| formula | space group | case | method | remark | result |
|---|---|---|---|---|---|
| CaAgP | P2_1/m, no. 11 | - | DFT-r2SCAN | - | ⟨q_Bader⟩(Ca) 1.41 e; ⟨q_Bader⟩(Ag) -0.07 e; ⟨q_Bader⟩(P) -1.34 e |
| POCl3 | Pmn2_1, no. 31 | pressure: 1.5 GPa | G0W0+BSE | - | binding energy Eb of the lowest-energy direct exciton 2.518 eV; E_opt (first bright exciton) 7.316 eV; lowest photon energy hν with α ≥ 10 μm⁻¹ 7.174 eV; power reflection coefficient at 589 nm 5.753 %; RI at 589 nm 1.631 |
| ZrNiPd | C2/m, no. 12 | - | DFT-r2SCAN | - | Vzz(Zr) -0.98 ×10²¹ V/m²; zirconium electric field gradient (EFG) asymmetry parameter 0.26; magnitude of e²qQ/h at the Zr site 4.18 MHz; max. NQR freq. (Zr) 1.24 MHz; Vzz(Ni) -5.92 ×10²¹ V/m²; nickel electric field gradient (EFG) asymmetry parameter 0.32 |
| MoP2O8 | P2_12_12, no. 18 | holes in the valence band | HSE06+SOC | The holes are so heavy that they may hop rather than move in bands, which the calculation assumes | thermopower S with 1e+18 carriers/cm³ at room temperature 770 μV K⁻¹; thermopower S with 1e+19 carriers/cm³ at room temperature 571 μV K⁻¹; thermopower S with 1e+20 carriers/cm³ at room temperature 373 μV K⁻¹; thermopower S with 1e+21 carriers/cm³ at room temperature 176 μV K⁻¹ |
| Sc3Hf2Co2Pd4In2Sb3 | I-4m2, no. 119 | double counting: fixed, bands: pbesol, kelvin: 600 | PBEsol+DMFT at 600 K with a fixed double counting | - | magnetic-ion contribution to the states at the poorer edge of the DMFT gap (0 if there is no gap or a wide band sets it) 0.00 % |
| Si2BP | I-42d, no. 122 | - | a model fitted to full electron-phonon transport (PBEsol, on bands fitted to HSE06's) | - | highest direction-averaged electron power factor (PF), modelled by a fit to full matrix elements 51 μW/(cm K²) |
| oxygen interstitial at the interface between CoSi2(001) and Si0.5Ge0.5(001) | - | 1.62·10¹⁴ at./cm² | DFT-r2SCAN | an idealized interface; this method failed its lab check | change in n-type Schottky barrier height (doped − undoped) 0.06 eV |
| BaLaTiS4 | P4/nmm, no. 129 | - | DFT-HSE06 | - | calculated minimum vertical gap between the valence and conduction bands 1.41 eV; ρ_calc 4.19 g/cm3; formation energy ΔEcp relative to the most competing phases 44 meV/atom |